| Compound | Symmetry | Method | Remark | Result |
|---|---|---|---|---|
| tetragonal Sc2Pt9Zn | P4/mmm, No. 123 | r²SCAN | metallic, and in good metals electrons carry most of the heat | bulk over shear modulus 2.47; longitudinal sound speed 4.48 km/s; transverse sound speed 2.30 km/s; mean sound speed 2.57 km/s; Debye temperature 308 K; minimum lattice thermal conductivity 0.81 W/(m K) |
| Ta3Co7FeAl | P3m1 | GGA-PBEsol | - | energy of formation -0.29 eV/atom |